DFT results

EAM (force field) predicts that TiW3 (space group C2/m, #12) has a cell volume of 130.2 Å³, a number of atoms in the cell of 8 and a volume per atom of 16.28 Å³.
DFT-LDA predicts that CuMgRuSc (space group F-43m, #216) has a unit cell volume of 237.5 Å³ and a number of atoms in the cell of 16.
r2SCAN meta-GGA gives CaCdMg2SeTe3 (space group Fmm2, #42) a unit cell volume (32 atoms) of 872.1 Å³ and a volume per atom of 27.25 Å³.
HSE06+D3(BJ) predicts that NSc2 (space group R-3m, #166) has a volume of the unit cell (hexagonal axes, Z = 6) of 274.3 Å³.
DFT (PBEsol) gives CoPd (space group R-3m, #166) a unit cell volume (hexagonal axes, Z = 3) of 76.44 Å³.
PET-OMat-S (machine-learned potential) gives ScRu2RhB2 (space group Cmmm) a unit cell volume of 153.0 Å³ and a number of formula units Z of 2.
PET-OMAD-S (machine-learned potential) gives Nb5Si3 (space group I4/mcm) a unit cell volume (32 atoms) of 506.8 Å³ and a volume per atom of 15.84 Å³.
r2SCAN meta-GGA gives FeCo3Al2 (space group P-3m1) a unit cell volume (Z = 1) of 67.86 Å³.
PET-OMat-S (machine-learned potential) predicts that AlAsInP (space group R3m, #160) has a conventional cell volume (hexagonal axes) of 298.9 Å³ and a number of formula units Z of 3.
r²SCAN+D3(BJ) predicts that SrAu2AgZn2 (space group C2/m) has a volume of the conventional unit cell (12 atoms) of 241.5 Å³.
SevenNet-l3i5 (machine-learned potential) gives Co2NiSi4Ti2 (space group P3m1, #156) a volume of the conventional unit cell of 126.8 Å³ and a number of formula units Z of 1.
MACE-MPA-0+D3(BJ) (machine-learned potential) predicts that Al4As2NP (space group I-4, #82) has a cell volume V of 291.0 Å³ and a number of atoms in the cell of 16.
PET-OMAD-S (machine-learned potential) gives CrVO4-type gallium phosphate (space group Cmcm, #63) a unit-cell volume (24 atoms) of 249.3 Å³.
PET-OMat-S (machine-learned potential) predicts that Hg5S3SeTe (space group R3m, #160) has a volume of the unit cell (hexagonal axes) of 888.3 Å³ and a number of formula units Z of 3.
r2SCAN meta-GGA predicts that Ba2La3Cu2CmO10 (space group Amm2, #38) has a conventional cell volume (36 atoms) of 540.7 Å³.
GFN1-xTB (tight binding) gives GeSn (space group P6_3mc, #186) a cell volume of 113.1 Å³ and a number of formula units Z of 2.